DFT results

Crystal, Symmetry, Functional, Remark, Total spin moment per formula unit [μB]
tetragonal TiCu2Co2, #139, LDA+SOC, another spin order may be lower, 2.63
Ba2TaIrSe6, P-3m1, DFT (r2SCAN), -, 0.00
tetragonal Ti6Fe2CoIr3, #107, DFT (r2SCAN), another spin order may be lower, 3.07
monoclinic CuIn2VSe4, #5, r²SCAN+rVV10, -, 0.00
orthorhombic Ca3FeCl8, #21, r²SCAN+U+rVV10, -, 4.00
monoclinic GaICl4, #12, rev-vdW-DF2, -, 0.00
tetragonal Mn4Fe3CuAs4, #129, DFT (r2SCAN), the magnetic order is undecided, 2.76
cubic Fr2KAgF6, #225, DFT (r2SCAN), -, 0.00
orthorhombic Pb2NiNpO8, #65, r²SCAN+U, -, 0.00
hexagonal AuNiO2, #194, DFT (r2SCAN), -, 1.00
tetragonal LaMnPb, #129, PBEsol+SOC, not the ground state, 3.73
CsCl-type CoFe, -, DFT (PBEsol), -, 4.48